Simulation summary

Within r2SCAN+U shifted to the HSE06 gap, Fr2NaCeF6 (space group Fm-3m, No. 225) is found to have a direct absorption edge (α = 10 μm⁻¹) of 5.74 eV, an absorption coefficient at 589 nm from direct transitions of 0.00 per μm and an ideal solar cell efficiency for a 0.5 μm thick absorber with direct absorption only of 0.0 %.

Rb2MgGeCl6 (space group Fm-3m, No. 225) was studied in r2SCAN+rVV10 shifted to the HSE06 gap, where its direct absorption edge (α = 10 μm⁻¹) equals 4.46 eV, its absorption coefficient at 589 nm from direct transitions equals 0.00 per μm and its ideal solar cell efficiency for a 0.5 μm thick absorber with direct absorption only equals 0.0 %.